Ti3C2 in No. 70
functional: r2SCAN
imaginary part of the interband dielectric function at 3 eV: 13
imaginary part of the interband dielectric function at 5 eV: 9.3

NiIrZnSn in No. 216
functional: r2SCAN
imaginary part of the interband dielectric function at 3 eV: 11
imaginary part of the interband dielectric function at 5 eV: 9.8

Na3Au2Sn4 in No. 12
functional: r2SCAN
imaginary part of the interband dielectric function at 3 eV: 17
imaginary part of the interband dielectric function at 5 eV: 4.3

InZrS2 in No. 164
functional: r2SCAN
imaginary part of the interband dielectric function at 0.5 eV: 19
imaginary part of the interband dielectric function at 0.75 eV: 16
imaginary part of the interband dielectric function at 1 eV: 11
imaginary part of the interband dielectric function at 1.25 eV: 8.4
imaginary part of the interband dielectric function at 1.5 eV: 9.4
imaginary part of the interband dielectric function at 2 eV: 2.0

YRh2P2 in No. 129
functional: r2SCAN
imaginary part of the interband dielectric function at 3 eV: 14
imaginary part of the interband dielectric function at 5 eV: 7.7

Sr2IrZn in R3m
functional: r2SCAN+rVV10
imaginary part of the interband dielectric function at 0.5 eV: 17
imaginary part of the interband dielectric function at 0.75 eV: 23
imaginary part of the interband dielectric function at 1 eV: 24
imaginary part of the interband dielectric function at 1.25 eV: 19
imaginary part of the interband dielectric function at 1.5 eV: 12
imaginary part of the interband dielectric function at 2 eV: 9.8

Mg3Pd3Zn2 in Immm
functional: r2SCAN
imaginary part of the interband dielectric function at 0.5 eV: 72
imaginary part of the interband dielectric function at 0.75 eV: 65
imaginary part of the interband dielectric function at 1 eV: 42
imaginary part of the interband dielectric function at 1.25 eV: 29
imaginary part of the interband dielectric function at 1.5 eV: 19
imaginary part of the interband dielectric function at 2 eV: 9.8

Zr2Ir3Si in No. 166
functional: r2SCAN
imaginary part of the interband dielectric function at 0.5 eV: 58
imaginary part of the interband dielectric function at 0.75 eV: 48
imaginary part of the interband dielectric function at 1 eV: 40
imaginary part of the interband dielectric function at 1.25 eV: 33
imaginary part of the interband dielectric function at 1.5 eV: 30
imaginary part of the interband dielectric function at 2 eV: 22

Mg2IrPd in No. 123
functional: r2SCAN
imaginary part of the interband dielectric function at 3 eV: 8.7
imaginary part of the interband dielectric function at 5 eV: 5.8

Mg2Ni3Ga in No. 166
functional: r2SCAN
imaginary part of the interband dielectric function at 3 eV: 8.8
imaginary part of the interband dielectric function at 5 eV: 6.0

BaPdPtZn in R3m
functional: r2SCAN
imaginary part of the interband dielectric function at 3 eV: 8.9
imaginary part of the interband dielectric function at 5 eV: 4.6

TaNbW2S8 in No. 25
functional: r2SCAN+rVV10
imaginary part of the interband dielectric function at 3 eV: 9.3
imaginary part of the interband dielectric function at 5 eV: 9.4

CaPd2Bi in No. 225
functional: r2SCAN
imaginary part of the interband dielectric function at 3 eV: 8.4
imaginary part of the interband dielectric function at 5 eV: 7.8

Pd5AuIn2 in No. 55
functional: r2SCAN
imaginary part of the interband dielectric function at 0.5 eV: 26
imaginary part of the interband dielectric function at 0.75 eV: 23
imaginary part of the interband dielectric function at 1 eV: 25
imaginary part of the interband dielectric function at 1.25 eV: 32
imaginary part of the interband dielectric function at 1.5 eV: 41
imaginary part of the interband dielectric function at 2 eV: 27

Fe3Co4Ge in P4/mmm
functional: r2SCAN
imaginary part of the interband dielectric function at 3 eV: 18
imaginary part of the interband dielectric function at 5 eV: 6.0

BaLaZn2Si2 in P-3m1
functional: r2SCAN
imaginary part of the interband dielectric function at 0.5 eV: 14
imaginary part of the interband dielectric function at 0.75 eV: 5.1
imaginary part of the interband dielectric function at 1 eV: 6.6
imaginary part of the interband dielectric function at 1.25 eV: 16
imaginary part of the interband dielectric function at 1.5 eV: 19
imaginary part of the interband dielectric function at 2 eV: 16

BaEu2PtO5 in P-4b2
functional: r2SCAN
imaginary part of the interband dielectric function at 0.5 eV: 13
imaginary part of the interband dielectric function at 0.75 eV: 5.3
imaginary part of the interband dielectric function at 1 eV: 2.7
imaginary part of the interband dielectric function at 1.25 eV: 2.1
imaginary part of the interband dielectric function at 1.5 eV: 1.2
imaginary part of the interband dielectric function at 2 eV: 0.74

La2CoGaSn in No. 123
functional: r2SCAN
imaginary part of the interband dielectric function at 0.5 eV: 43
imaginary part of the interband dielectric function at 0.75 eV: 43
imaginary part of the interband dielectric function at 1 eV: 48
imaginary part of the interband dielectric function at 1.25 eV: 38
imaginary part of the interband dielectric function at 1.5 eV: 25
imaginary part of the interband dielectric function at 2 eV: 15

CaRhCu4 in No. 216
functional: r2SCAN
imaginary part of the interband dielectric function at 3 eV: 8.4
imaginary part of the interband dielectric function at 5 eV: 8.3

LaRh2In in No. 123
functional: r2SCAN
imaginary part of the interband dielectric function at 0.5 eV: 26
imaginary part of the interband dielectric function at 0.75 eV: 35
imaginary part of the interband dielectric function at 1 eV: 40
imaginary part of the interband dielectric function at 1.25 eV: 42
imaginary part of the interband dielectric function at 1.5 eV: 39
imaginary part of the interband dielectric function at 2 eV: 17

lanthanum trialuminide in No. 63
functional: r2SCAN
imaginary part of the interband dielectric function at 0.5 eV: 61
imaginary part of the interband dielectric function at 0.75 eV: 51
imaginary part of the interband dielectric function at 1 eV: 46
imaginary part of the interband dielectric function at 1.25 eV: 39
imaginary part of the interband dielectric function at 1.5 eV: 33
imaginary part of the interband dielectric function at 2 eV: 28

Hf3NbRh2 in No. 123
functional: r2SCAN
imaginary part of the interband dielectric function at 3 eV: 12
imaginary part of the interband dielectric function at 5 eV: 13

NdMgCu4 in No. 216
functional: r2SCAN
imaginary part of the interband dielectric function at 3 eV: 9.7
imaginary part of the interband dielectric function at 5 eV: 6.7

Y2SnSi in P21/m
functional: r2SCAN
imaginary part of the interband dielectric function at 0.5 eV: 13
imaginary part of the interband dielectric function at 0.75 eV: 25
imaginary part of the interband dielectric function at 1 eV: 24
imaginary part of the interband dielectric function at 1.25 eV: 14
imaginary part of the interband dielectric function at 1.5 eV: 13
imaginary part of the interband dielectric function at 2 eV: 13

TaPd6Au5 in Cmmm
functional: r2SCAN
imaginary part of the interband dielectric function at 0.5 eV: 77
imaginary part of the interband dielectric function at 0.75 eV: 45
imaginary part of the interband dielectric function at 1 eV: 34
imaginary part of the interband dielectric function at 1.25 eV: 35
imaginary part of the interband dielectric function at 1.5 eV: 38
imaginary part of the interband dielectric function at 2 eV: 32

Ti4Nb3Sn in P4/mmm
functional: r2SCAN
imaginary part of the interband dielectric function at 3 eV: 16
imaginary part of the interband dielectric function at 5 eV: 11

ScPd3Ga2 in P63/mmc
functional: r2SCAN
imaginary part of the interband dielectric function at 0.5 eV: 90
imaginary part of the interband dielectric function at 0.75 eV: 53
imaginary part of the interband dielectric function at 1 eV: 30
imaginary part of the interband dielectric function at 1.25 eV: 18
imaginary part of the interband dielectric function at 1.5 eV: 13
imaginary part of the interband dielectric function at 2 eV: 7.4

Ba2RhPt3Sb4 in No. 115
functional: r2SCAN
imaginary part of the interband dielectric function at 0.5 eV: 34
imaginary part of the interband dielectric function at 0.75 eV: 27
imaginary part of the interband dielectric function at 1 eV: 27
imaginary part of the interband dielectric function at 1.25 eV: 25
imaginary part of the interband dielectric function at 1.5 eV: 18
imaginary part of the interband dielectric function at 2 eV: 11

LaCu2AlSn in No. 129
functional: r2SCAN
imaginary part of the interband dielectric function at 3 eV: 12
imaginary part of the interband dielectric function at 5 eV: 9.8

Ca2Mg3Ga2 in No. 12
functional: r2SCAN
imaginary part of the interband dielectric function at 0.5 eV: 74
imaginary part of the interband dielectric function at 0.75 eV: 45
imaginary part of the interband dielectric function at 1 eV: 38
imaginary part of the interband dielectric function at 1.25 eV: 37
imaginary part of the interband dielectric function at 1.5 eV: 26
imaginary part of the interband dielectric function at 2 eV: 15

Ba2PdPt2 in Immm
functional: r2SCAN
imaginary part of the interband dielectric function at 3 eV: 12
imaginary part of the interband dielectric function at 5 eV: 6.1

YAuGe in No. 189
functional: r2SCAN
imaginary part of the interband dielectric function at 0.5 eV: 22
imaginary part of the interband dielectric function at 0.75 eV: 18
imaginary part of the interband dielectric function at 1 eV: 24
imaginary part of the interband dielectric function at 1.25 eV: 26
imaginary part of the interband dielectric function at 1.5 eV: 24
imaginary part of the interband dielectric function at 2 eV: 20